Calculated properties

rutile GeO₂ | SevenNet-l3i5 (machine-learned potential) | cell volume V: 58.38 Å³ | number of formula units Z: 2
Al₂B₃N₄Sb [Cm] | PET-OMAD-S (machine-learned potential) | volume of the conventional unit cell: 205.5 Å³ | number of formula units Z: 2
InGa3N4 [R3m] | DFT-r2SCAN | unit-cell volume (hexagonal axes, 24 atoms): 297.3 Å³
TiPd₂O₆ [Pnnm] | r²SCAN+U | cell volume V: 189.9 Å³ | number of formula units Z: 2 | volume per atom: 10.55 Å³
Ni₃CoFe₂ [Cmmm] | MEAM (force field) | unit cell volume (12 atoms): 136.3 Å³
AlN [F-43m] | SevenNet-0 (machine-learned potential) | unit cell volume (Z = 4): 85.19 Å³
HgAu₂SiSe₄ [I-42m] | DFT-HSE06 | unit cell volume (Z = 2): 406.9 Å³ | volume per atom: 25.43 Å³
rhombohedral KNbO3 [R3m] | DFT-PBE | unit cell volume (hexagonal axes, 15 atoms): 200.5 Å³
AlV₂ [I4/mmm] | r²SCAN+D3(BJ) | volume of the conventional unit cell: 82.53 Å³ | number of atoms in the cell: 6
CoHoO₃ [Pnma] | PBE+U | volume of the conventional unit cell (Z = 4): 208.4 Å³
GaNaH₄ [Cmcm] | DFT-PBE | volume of the conventional unit cell: 327.4 Å³ | number of atoms in the cell: 24 | volume per atom: 13.64 Å³
WC-type WN | optB88-vdW | unit cell volume (2 atoms): 20.91 Å³